First-principles data

TiSi2 on Si(111), with segregated B was studied in r²SCAN with HSE06 band edges (remark: this method failed its lab check), where its Schottky barrier Φn equals 0.53 eV and its Schottky barrier Φp equals 0.58 eV.

Within r²SCAN+rVV10 with HSE06 band edges, a film of FePt(001) on Ge(100) (remark: this method failed a lab check: a barrier's change between two metals on one substrate) is found to have a Schottky barrier Φn of 0.581 eV and a Schottky barrier Φp of 0.0902 eV.

P4/mbm YB4(110) on C2/m As2Te3(100) was studied in r²SCAN+rVV10 with HSE06 band edges (remark: this method failed a lab check: a barrier's change between two metals on one substrate), where its Schottky barrier Φn equals 0.24 eV and its Schottky barrier Φp equals 0.42 eV.

Within r²SCAN+rVV10 with HSE06 band edges, a film of Ti(10-11) on Zn2SnO4(101) [spinel (111)] (remark: this method failed a lab check: a barrier's change between two metals on one substrate) is found to have a Schottky barrier Φn of -0.324 eV and a Schottky barrier Φp of 3.14 eV.